Computed values

Formula  Space group  Case  measured  Functional  Remark  Result
CuCsC2  P4/mmm  -  -  HSE06+BSE  -  binding energy of the lowest zero-momentum exciton 0.885 eV; spectral position of the lowest-energy bright exciton 2.237 eV; threshold energy for strong absorption (10 per micrometer) 2.071 eV
RbCsSiH6  F-43m  -  -  HSE06+BSE  -  binding energy of the lowest zero-momentum exciton 0.764 eV; BSE refractive index at 589 nm 1.874
polar orthorhombic HfO2  Pca2_1  -  HfO2 (phase not stated): refractive index 1.95 (infrared)  HSE06+BSE  -  binding energy of the lowest zero-momentum exciton 0.583 eV; spectral position of the lowest-energy bright exciton 5.675 eV; BSE refractive index at 589 nm 2.254
TaZrScO6  P4_2nm  shear strain of +2.25% between the [001] and [110] directions  -  HSE06+BSE  -  binding energy of the lowest zero-momentum exciton 0.453 eV; BSE refractive index at 589 nm 2.287
SiO2  Ama2  P = 4 GPa  SiO2 (quartz, P3121) at ambient pressure: refractive index 1.55 (average index); SiO2 (α-quartz, P3121) at ambient pressure: exciton binding energy 0.6 eV (single crystal, approximate, absorption edge minus first exciton peak)  HSE06+BSE  -  binding energy of the lowest zero-momentum exciton 1.283 eV; BSE refractive index at 589 nm 1.568
MgInH5  Immm  -  -  HSE06+BSE  -  binding energy of the lowest zero-momentum exciton 0.577 eV; reflectance R at λ = 589 nm 17.14 %; n at 589 nm 2.413
H2InCl5  P1  keeping the H2GaCl5 lattice  -  HSE06+BSE  -  binding energy of the lowest zero-momentum exciton 1.778 eV; spectral position of the lowest-energy bright exciton 3.335 eV; BSE refractive index at 589 nm 1.804
ordered BCl1.5I1.5  P-6  P = 1.5 GPa  -  HSE06+BSE  -  binding energy of the lowest zero-momentum exciton 1.609 eV
MgPbSe2  Pmmn  -  -  HSE06+BSE  -  binding energy of the lowest zero-momentum exciton 0.240 eV; spectral position of the lowest-energy bright exciton 1.737 eV
C6H7NO3  P2_1/m  P = 6 GPa  -  HSE06+BSE  -  binding energy of the lowest zero-momentum exciton 1.514 eV
Na2TeO4  I-42m  -  -  HSE06+BSE  -  binding energy of the lowest zero-momentum exciton 2.943 eV; spectral position of the lowest-energy bright exciton 2.956 eV
H3SBr  R3m  -  -  HSE06+BSE  -  binding energy of the lowest zero-momentum exciton 0.796 eV; spectral position of the lowest-energy bright exciton 4.975 eV; BSE refractive index at 589 nm 2.192
GeP  R-3m  2D slab, 1L  -  HSE06+BSE  -  binding energy of the lowest zero-momentum exciton 0.502 eV; spectral position of the lowest-energy bright exciton 2.328 eV
LuNa3Br6  R3  -  -  HSE06+BSE  doubtful  binding energy of the lowest zero-momentum exciton 1.637 eV; spectral position of the lowest-energy bright exciton 4.175 eV; BSE refractive index at 589 nm 1.935
Ruddlesden-Popper Ba2ZrO4  I4/mmm  -  -  HSE06+BSE  -  binding energy of the lowest zero-momentum exciton 0.515 eV; BSE refractive index at 589 nm 2.113
RbClF6  R-3m  keeping the KClF6 lattice  -  HSE06+BSE  -  binding energy of the lowest zero-momentum exciton 2.660 eV; spectral position of the lowest-energy bright exciton 1.899 eV
AlCsS2  Ama2  -  -  HSE06+BSE  -  binding energy of the lowest zero-momentum exciton 0.743 eV; BSE refractive index at 589 nm 1.985
Ge2O3  R-3  sheet, 1 layer  -  G0W0+BSE  -  binding energy of the lowest zero-momentum exciton 1.529 eV; spectral position of the lowest-energy bright exciton 4.921 eV
ZnC4H4S4  C2  -  -  HSE06+BSE  -  binding energy of the lowest zero-momentum exciton 1.345 eV; spectral position of the lowest-energy bright exciton 2.243 eV
MgGeO3  P21/m  +3.6% biaxial strain in the (001) plane, other dimensions held  unstrained MgGeO3 (phase not stated): refractive index 1.755 (at 589 nm, middle principal value)  HSE06+BSE  -  binding energy of the lowest zero-momentum exciton 0.947 eV; spectral position of the lowest-energy bright exciton 4.138 eV; BSE refractive index at 589 nm 1.754
HfCs2ClBr5  I4mm  -  -  HSE06+BSE  -  binding energy of the lowest zero-momentum exciton 1.372 eV; spectral position of the lowest-energy bright exciton 3.354 eV; BSE refractive index at 589 nm 2.016
C2H8N2  P21/c  at 2 GPa  -  G0W0+BSE  -  binding energy of the lowest zero-momentum exciton 0.786 eV; spectral position of the lowest-energy bright exciton 6.750 eV; BSE refractive index at 589 nm 1.641
AlCrLa2O6  P4/mmm  -  -  HSE06+BSE  not the ground state; doubtful  binding energy of the lowest zero-momentum exciton 2.097 eV
TiNa2F6  P-62m  keeping the Na2ZrF6 lattice  unstrained TiNa2F6 (P321): refractive index 1.419 (at 589 nm, middle principal value)  HSE06+BSE  -  binding energy of the lowest zero-momentum exciton 2.492 eV; spectral position of the lowest-energy bright exciton 3.693 eV; BSE refractive index at 589 nm 1.781